formula, symmetry, method, magnetic moment per formula unit [μB]
Th3P4-type La3Se4, -, r²SCAN+rVV10, 0.00
Ti2NiBeP2, Pmn21, r²SCAN, 0.00